Simulation summary

Formula; Functional; Remark; Schottky barrier to the conduction band [eV]; Schottky barrier to the valence band [eV]
Ti₃Cu₄ in contact with InAlAs₂(001); r2SCAN with HSE06 band edges; this method failed its lab check; 0.39; 0.97